[GGA-PBEsol] monoclinic Fe2Ni5 [C2/c, monoclinic]: volume of the unit cell (28 atoms) = 297.8 Å³
[r2SCAN+rVV10] tetragonal CuZn2AlTe4 [I-4, tetragonal]: volume of the unit cell (Z = 2) = 441.9 Å³
[r²SCAN] monoclinic CsKSn2O3 [C2, monoclinic]: volume of the unit cell (Z = 4) = 672.9 Å³
[optB86b-vdW] monoclinic SnPbSeTe [C2, monoclinic]: volume of the unit cell = 497.6 Å³, number of formula units Z = 4